First-principles data

| Crystal | Symmetry | Theory | Result |
|---|---|---|---|
| Li | Im3̄m | HSE06 hybrid DFT | unit cell volume (2 atoms) 41.47 Å³ |
| Ga₄TeSeS₂ | Cm | HSE06+D3 | volume of the unit cell 406.3 Å³; number of formula units Z 2 |
| Pt2Au4Ga | Cmmm | r2SCAN meta-GGA | unit cell volume 461.4 Å³; number of formula units Z 4 |
| defect stannite Ga₂ZnS₄ | - | MACE-MPA-0+D3(BJ) (machine-learned potential) | unit cell volume 289.6 Å³; number of atoms in the cell 14; volume per atom 20.69 Å³ |
| Ni2AuZn | Cmmm | r2SCAN meta-GGA | cell volume V (Z = 2) 103.0 Å³ |
| PbSnSeTe | R3m | rVV10 | unit cell volume (hexagonal axes) 385.0 Å³; number of formula units Z 3 |
| CdGa2SnP4 | I-42m | HSE06+D3 | unit cell volume (Z = 2) 351.4 Å³ |
| Ba2CuAuAs2 | P-6m2 | r²SCAN+rVV10 | volume of the conventional unit cell 156.1 Å³; number of atoms in the cell 6 |
| trigonal Te | P3121 | MS2 | unit cell volume 97.89 Å³; number of atoms in the cell 3 |
| Ti₆CSb | R3̄ | TM | cell volume V (hexagonal axes) 384.3 Å³; number of atoms in the cell 24 |
| Ni₂AcAs₂ | Imm2 | r2SCAN meta-GGA | unit cell volume 765.6 Å³; number of formula units Z 8 |
| In₄Pt₄Y₃ | Immm | r2SCAN meta-GGA | cell volume (Z = 2) 477.2 Å³ |